First-principles data

Crystal  Space group  Case  Functional  Remark  Result
Sc3TiRu4  R-3m  -  r2SCAN  -  Sc 3d contribution to N(E_F) in states per eV per Sc atom 0.46; Ti 3d contribution to N(E_F) in states per eV per Ti atom 0.59; Ru 4d contribution to N(E_F) in states per eV per Ru atom 0.53
Ti₄InN₅  P3̄1m  -  r2SCAN  -  volume 11.3 Å³ per atom
KSmHP3O10  P-1  -  r2SCAN  -  ε(0) 7.0
MnCrTiC  P4/nmm  -  PBEsol  -  volume 10.7 Å³ per atom
Zr₃PtS₆Se₂  R3̄m  -0.8% uniaxial strain parallel to [0001]  PET-OMat-S (machine-learned potential)  -  volume 23.4 Å³ per atom
AlGa₂Zr  P4/mmm  -  r2SCAN  -  450 nm reflectance 56 %; 550 nm reflectance 49 %; 633 nm reflectance 56 %; 650 nm reflectance 57 %
cubic MgO(100) on a tetragonal IrO₂(110) substrate  -  -  r2SCAN+rVV10  an idealized interface; this method failed its lab check  inverse interfacial capacitance density including ionic relaxation -3.6 m²/F; additional equivalent oxide thickness (EOT) including ionic relaxation -1.2 Å
La₃Ge₂Cl  Immm  -  r2SCAN  -  G 32 GPa; tensile modulus 79 GPa
CuNa₆F₈  I4/mmm  -  r2SCAN shifted to the HSE06 gap  -  refractive index n (λ → ∞) 1.33; electronic dielectric constant 1.77; refractive index at a wavelength of 589 nm 1.34; optical birefringence (λ → ∞) 0.015; birefringence at 589 nm 0.016; Abbe value 96
V₂CoAg₂S₆  C2/m  -  r2SCAN  -  electric field gradient V_zz at Co 3.00 ×10²¹ V/m²; η of the EFG at Co 0.40; magnitude of the Co quadrupole coupling constant 30.5 MHz; frequency of the uppermost Co NQR line 6.43 MHz; electric field gradient V_zz at V -5.53 ×10²¹ V/m²; η of the EFG at V 0.92
hexagonal Ni₃N(101̄1) contact on cubic PbS(110)  -  -  r2SCAN+rVV10 with HSE06 band edges  this method failed a lab check: a barrier's change between two metals on one substrate  φ_Bp 0.478 eV
PdKCsTe₂  Imm2  -  r2SCAN+rVV10  -  computed electronic band gap 0.81 eV
Sb₂SiTe₄  R3̄m  -  HSE06 with spin-orbit coupling  -  E_inv (HSE06, negative for inverted bands) -0.11 eV; HSE06 band gap including spin–orbit coupling 0.00 eV; topological gap (HSE06) 0.00 eV
Al₄MgGeN₆  P2₁  Vac_N  the study of a defect in HSE06 (with r2SCAN's lattice and size correction)  -  donor level below the CBM (HSE06) 2.45 eV; E_A − E_VBM of the defect (HSE06) 2.99 eV; ΔE between deepest V_anion level and nearest band edge (HSE06) 2.36 eV
UNd₃O₆Cl₃  P6₃/m  at T = 600 K  r2SCAN  -  median v_g of heat-carrying phonons along the direction of lowest κ 1.5 km/s; median phonon lifetime (heat-carrying modes, minimum-κ direction) 3.0 ps
Pt₃Y  P6₃/mmc  -  r2SCAN  -  average Bader charge of Y 1.81 e; average Bader charge of Pt -0.60 e
MnCu₄TeSe₃  Cm  -  r2SCAN  -  E_form -0.31 eV atom⁻¹
SrSiN2  P21/c  Sm on Sr's site, in the growth that favours it most  r2SCAN with HSE06 band edges  -  formation energy (charge +1, Fermi level at VBM) -1.60 eV; formation energy (charge 0, Fermi level at VBM) 1.50 eV; formation energy (charge -1, Fermi level at VBM) 5.45 eV
MoTa₂Ti₂  C2/m  -  r2SCAN  -  interband part of Im ε(ω) at a photon energy of 3 eV 18; interband part of Im ε(ω) at a photon energy of 5 eV 14
MoZn₃O₆  R3  -  r2SCAN  -  pressure dependence of the mean index of refraction d⟨n⟩/dP 19.55 10⁻³ per GPa; max. stress optical coefficient (SOC) 59.84 per TPa; maximum M_2 (longitudinal acoustic mode) 47.95 10⁻¹⁵ s³/kg; max. Brillouin FOM (n⁷p²/ρv) 1840.3 10⁻⁹ m² s/kg
GaZn₂Ni₃  P3̄m1  -  r2SCAN  -  volume 11.7 Å³ per atom
InPd  Pm3̄m  -  r2SCAN  -  1D u_rms(Pd) at 298 K 0.121 Å; 1D u_rms(In) at 298 K 0.093 Å
GaScMgO₄  P2/c  -  r2SCAN+U  -  net spin moment 0.00 μB per atom
(110)-oriented ZnCuAgGeTe₄ surface  I4̄  terminated by half a layer of Te, with ZnGe beneath and, on the other side, terminated by half a layer of Te, with AgCuTe₂ beneath  r2SCAN+rVV10  -  mean surface excess energy per unit area 0.55 J m-2; mean tensile surface stress averaged over in-plane directions 0.5 N/m